Calculated properties

TlY2F7 (space group Cmmm)
functional: HSE06
theoretical band gap: 6.6 eV

AlSi₂ON₃ (space group P6₃/m)
functional: r2SCAN
density: 3.13 g/cm³
energy above competing phases: 32 meV/atom
cohesive energy: 6.07 eV/atom
experiment: density 3.123 g/cm³ (β, calculated from lattice parameters)

SiSSe (space group C2/m), under 2 GPa pressure
functional: RS-DDH
theoretical band gap: 3.4 eV

marcasite-type RuN₂
functional: r2SCAN
formation energy: 0.3 eV per atom